| formula | symmetry | system | functional | result |
|---|---|---|---|---|
| BaGeS3 | P21/c | - | r2SCAN+rVV10 shifted to the HSE06 gap | theoretical absorption onset relative to the band gap 0.31 eV; direct optical absorption onset E_onset at 10 μm⁻¹ 3.80 eV; coefficient of direct absorption for 589 nm light 0.00 per μm; η_max of an ideal 0.5 μm thick solar cell (direct transitions only) 5.8 % |
| CaMnTeO6 | P312 | - | r2SCAN+U and HSE06 | stiffness coefficient c11 271 GPa; stiffness coefficient c12 112 GPa; stiffness coefficient c13 61.7 GPa; stiffness coefficient c33 130 GPa; stiffness coefficient c44 49.5 GPa; stiffness coefficient c15 -14.6 GPa |
| monolayer phosphorene stacked on monolayer ZrSeS | - | - | r2SCAN+rVV10 | adhesion energy 16.1 meV/Å²; interlayer distance 3.38 angstrom; interfacial dipole step ΔV -0.0920 eV |
| ordered Mg0.75Hg0.25Te | P-43m | - | r2SCAN+rVV10 | η of the EFG at Te 0.00 |
| ordered Mo2Sn0.5Ge0.5C | P-6m2 | constrained to the Mo4AlGeC2 lattice | HSE | density of electronic states g(E) within roughly 0.2 eV on either side of the Fermi level 0.432 states/eV per atom |
| TiPd8Ge2 | C2/m | - | r²SCAN | germanium 4p occupation number per atom 2.7; centre of gravity of the occupied Ge 4p states with respect to the Fermi energy -4.13 eV |
| Eu2FeH6 | Fm-3m | - | r2SCAN+U and HSE06 | clamped-ion dielectric permittivity ε(∞) 4.85; lattice contribution to the static dielectric constant 6.54; refractive index n 2.20; birefringence 0.000; below-gap reflectance 0.141; electronic polarisability 12.9 Å³ per formula unit |
| CaIr2P2 | P3221 | Si on P's site, in the growth that favours it most | r2SCAN with HSE06 band edges | charge-state 0 formation energy (E_F at the VB maximum) 0.62 eV; charge-state -1 formation energy (E_F at the VB maximum) 0.63 eV |